Crystal & Symmetry & System & Functional & Remark & Result \\
\hline
Li₅Ni₄N₄ (lithium nickel nitride) & P-6m2 & j: 0.2, double counting: fixed, bands: pbesol, kelvin: 600 & PBEsol+DMFT at 600 K with J = 0.2 eV and a fixed double counting & - & smaller of the magnetic-ion shares of the valence and conduction band edge states in DMFT, taken as 0 when no gap exists or a wide band sets it 0.00 % \\
SrPb₂F₆ (strontium lead fluoride) & Immm & - & N12 & - & calculated minimum vertical band gap 5.159 eV \\
Pr₃ReO₇ (praseodymium rhenium oxide) & Cmcm & - & r2SCAN shifted to the HSE06 gap & 4f levels left out & calculated blueshift of the absorption onset from the bandgap 0.13 eV; energy at which direct absorption first reaches 10 per micrometre 2.82 eV; coefficient of direct absorption for 589 nm light 0.39 per μm; limiting efficiency of a 0.5-micrometre-thick solar cell based on the direct absorption spectrum 17.7 % \\
NiZn & C2/m & - & r²SCAN & - & absorptive part of the interband relative permittivity at 3 eV 9.5; absorptive part of the interband relative permittivity at 5 eV 7.2 \\
Zr₃CS₃ & P2₁/m & - & r²SCAN & - & C44 60.4 GPa; C55 49.8 GPa; C66 76.8 GPa; C15 -3.4 GPa; C25 -0.5 GPa; C35 -5.9 GPa \\
Au₄In₃Si (gold indium silicide) & Pmm2 & - & r²SCAN & - & volume-specific absorption cross-section σ_abs/V of a small sphere in H₂O (400–700 nm) 9.2 μm²/μm³; volume-specific absorption cross-section σ_abs/V of a small sphere in H₂O (700–1350 nm) 2.2 μm²/μm³ \\
La₂MgPtO₆ (lanthanum magnesium platinum oxide) & P2₁/c & - & r2SCAN shifted to the HSE06 gap & - & energy at which direct absorption first reaches 1 per micrometre 4.18 eV; calculated blueshift of the absorption onset from the bandgap 0.28 eV; energy at which direct absorption first reaches 10 per micrometre 4.45 eV; coefficient of direct absorption for 589 nm light 0.00 per μm; limiting efficiency of a 0.5-micrometre-thick solar cell based on the direct absorption spectrum 0.0 % \\
Cr3Si & Pm-3n & Cd substituting for Cr, 1 in 24 & rev-vdW-DF2 & - & near-Fermi-level density of states (DOS, window half-width ≈ 0.4 eV) 0.771 states/eV per atom \\
ScNiRh₄Ga₂ intermetallic & P4/mmm & - & r²SCAN & - & EFG asymmetry parameter η at the Rh site 0.34 \\
Mg2Nb2Sc & I4/mmm & - & GGA-PBEsol & - & C11 154.0 GPa; C12 19.24 GPa; C13 59.00 GPa; C33 136.7 GPa; C44 48.22 GPa \\
NiP₂S₆ & C2 & - & HSE & - & calculated monolayer bandgap Eg 1.20 eV \\
TmTbCF₂ & P3m1 & - & HSE & 4f levels left out & calculated min. direct gap 2.14 eV \\
HfMoGe & Pnma & - & SevenNet-0 (machine-learned potential) & - & lowest optical phonon frequency at Γ (imaginary shown as negative) 59.38 cm-1 \\
Mg₃Y₂Sc intermetallic & P4/mmm & - & WC & - & mean atomic volume 25 Å³/atom \\
ordered Ga₀.₇₅Al₀.₂₅N & Pm & - & r²SCAN & - & maximum longitudinal piezoelectric coefficient e33* 0.89 C/m²; highest longitudinal piezoelectric charge constant d 2.9 pC/N; highest piezoelectric d constant for shear deformation 4.1 pC/N; abs(dh) 0.0 pC/N; maximum longitudinal piezoelectric voltage coefficient 31.0 mV m/N; highest thickness coupling coefficient k_t² 2.1 % \\
CuAl intermetallic & Pmma & - & r²SCAN & - & C44 72.5 GPa; C55 74.4 GPa; C66 87.0 GPa \\
BiSe2 & C2/m & - & r2SCAN + spin-orbit coupling & The undoped crystal's own electrons and holes change the coefficient by 10 μV/K or more up to 10¹⁹ per cm³ at 600 K and up to 10²⁰ at 900 K, and the second set's often at heavier doping and lower temperature too. Those values, of which some even have their sign reversed, hang on the gap, and on giving electrons and holes the same relaxation time. r2SCAN usually makes a gap too narrow. HSE06 gives these bands a gap of 0.45 eV & intrinsic conductivity per relaxation time σ/τ at 300 K along the least conductive axis 0.0018 ×10¹⁸ per Ω m s; intrinsic conductivity per relaxation time σ/τ at 600 K along the least conductive axis 0.13 ×10¹⁸ per Ω m s; intrinsic conductivity per relaxation time σ/τ at 900 K along the least conductive axis 0.75 ×10¹⁸ per Ω m s \\
monoclinic Cu2SiS3 & Cc & electrons & HSE06 + spin-orbit coupling & - & peak τ-scaled power factor σS²/τ at 300 K 14 ×10¹⁰ W/(m K² s); peak τ-scaled power factor σS²/τ at 600 K 35 ×10¹⁰ W/(m K² s); peak τ-scaled power factor σS²/τ at 900 K 49 ×10¹⁰ W/(m K² s) \\
Sr2CaAu & Pnma & - & r²SCAN & - & density of states at the Fermi level 0.84 per eV per atom \\
Cu3Au(111) on Si3N4(0001) (β-silicon nitride structure) & - & - & r2SCAN+rVV10 & this method failed its lab check & reversible work per unit area to separate the interface into two free surfaces 1.00 J m⁻²; adhesion energy Wad (capped at twice the metal's surface energy) 1.00 J m⁻²; contact angle 113 deg \\
C₁₀H₁₅N₃O₅ & P2₁ & - & r2SCAN+rVV10 shifted to the HSE06 gap & - & long-wavelength refractive index 1.67; ε∞ 2.80; optical constant n at 589 nm 1.70; birefringence Δn at long wavelengths 0.239; birefringence at a wavelength of 589 nm 0.273; Abbe's number 32 \\
In₂Ba₄Se₂S₅ & P4/mbm & temp. 600 K & r2SCAN+rVV10 & - & cutoff frequency for 50% of the phonon heat transport 34 cm-1; cutoff frequency for 90% of the phonon heat transport 91 cm-1 \\
Lu₂O₃ (lutetium oxide) & R-3c & (0001) slab, 9.8 Å thick & N12 & - & surface ionization potential 3.3 eV \\
Ti₄Fe₃Zn₅ intermetallic & P-6m2 & j: 0.57, double counting: fixed, bands: r2scan, kelvin: 600 & r2SCAN+DMFT at 600 K with J = 0.57 eV and a fixed double counting & - & smaller of the magnetic-ion shares of the valence and conduction band edge states in DMFT, taken as 0 when no gap exists or a wide band sets it 0.00 % \\
Mg₂NiAu₄ intermetallic & I4/mmm & neutral vacancy on the Ni sublattice (VNi), supercell size: 28 atoms & HSE & - & near-Fermi-level density of states (DOS, window half-width ≈ 0.4 eV) 0.272 states/eV per atom \\
Mg₃Cr₄P₆O₂₄ & P-1 & - & r2SCAN+U & - & G 75.7 GPa; Young's modulus 192 GPa; Poisson ratio 0.27; density ρ 3.54 g cm⁻³; bulk modulus of elasticity 135 GPa; universal anisotropy factor AU 0.51 \\
Cs₂Sr₂BiP (cesium strontium bismuth phosphide) & P4mm & - & r2SCAN+rVV10 & - & Bi quadrupolar coupling magnitude 154 MHz; highest Bi NQR frequency 25.7 MHz; P-site Vzz 0.86 ×10²¹ V/m²; EFG asymmetry parameter η at the P site 0.00 \\
Sr₂Ca₃Ag₂ intermetallic & C2/m & (20-1) slab, outermost layer Sr, subsurface Ca & r²SCAN & - & direction-averaged surface stress (tensile positive) 0.3 N/m \\
wurtzite-stannite Cu2ZnGeS4 & Pmn21 & (120) surface & r2SCAN+rVV10 & - & surface energy γ 0.5 J m⁻² \\
Y6TeSe2S3 & C2/m & - & HSE & - & calculated bandgap 0.0 eV \\
ScAu2 & I4/mmm & - & r²SCAN & - & plasma frequency along the a axis 4.8 eV; plasma frequency ωp along c 4.2 eV \\
NbRbI₅Cl & P1 & - & GGA-PBEsol & - & mean atomic volume 38 Å³/atom \\